[r2SCAN + SOC] tetragonal V2CoGa (P4/mmm): orbital moment μ_L of Co for spins parallel to the c axis = 0.064 μB, orbital moment μ_L of Co for spins parallel to the a axis = 0.056 μB
[r2SCAN + SOC] rhombohedral Hf2Co3Ni (R-3m): orbital moment μ_L of Hf for spins parallel to the c axis = -0.014 μB, orbital moment μ_L of Co for spins parallel to the c axis = 0.066 μB, orbital moment μ_L of Ni for spins parallel to the c axis = 0.008 μB, orbital moment μ_L of Co for spins parallel to the a axis = 0.090 μB